Computed values

Mg2ZrSnO6 in R3 | r2SCAN | total spin moment 0.00 μB per formula unit
Ti2Co3Al in Cmmm | PBEsol | total spin moment 1.70 μB per formula unit
Ba4Mn6BiSbAs6 in Immm | r2SCAN | total spin moment 0.00 μB per formula unit
LaTaNi2Si2 in P-3m1 | r2SCAN | total spin moment 0.00 μB per formula unit
Tl2BaPuBr8 in P2/m | r²SCAN+rVV10 | total spin moment 0.00 μB per formula unit
Sr5Mo2N7 in P-1 | r²SCAN+rVV10 | total spin moment 0.00 μB per formula unit
L12 MnPt3 | PW91 | total spin moment 4.25 μB per formula unit
MgNi4Cu in F-43m | r2SCAN | total spin moment 1.58 μB per formula unit
Pb3FeNb2O9 in P-3m1 | PBEsol (remark: another spin order may be lower) | total spin moment 4.00 μB per formula unit
K2PbBi3 in P6_3/mmc | r2SCAN | total spin moment 0.00 μB per formula unit
Ru4NiAu in P4/mmm | r2SCAN (remark: doubtful; another spin order may be lower) | total spin moment 1.07 μB per formula unit
RbCu2VS4 in Ama2 | r2SCAN | total spin moment 0.00 μB per formula unit
Tl3GaF6 in C2/c | PBE | total spin moment 0.00 μB per formula unit
cubic SrTiO3 | r2SCAN | total spin moment 0.00 μB per formula unit
Ag4Ga3Sb(SO4)8 in C2/m | r²SCANh | total spin moment 0.00 μB per formula unit
Hg4SiO4 in Cc | r²SCAN+rVV10 | total spin moment 0.00 μB per formula unit
Ce2CoAgIn in Pmc21 | PBE | total spin moment 0.18 μB per formula unit
Li2Al2GeTe6 in C2 | r²SCAN+rVV10 | total spin moment 0.00 μB per formula unit
ScBe2B12 in Fm-3m | r2SCAN | total spin moment 0.00 μB per formula unit
Mg3Cd3O2 in P-3m1 | r2SCAN | total spin moment 0.00 μB per formula unit
Ta8CoPt7Ga8 in F-43m | r2SCAN | total spin moment 0.00 μB per formula unit
Hf4BN3 in C2/m | r2SCAN | total spin moment 0.00 μB per formula unit
HfTiRe in P4/nmm | r2SCAN (remark: the magnetic order is undecided) | total spin moment 1.18 μB per formula unit
L12 TaRh3 | SCAN | total spin moment 0.00 μB per formula unit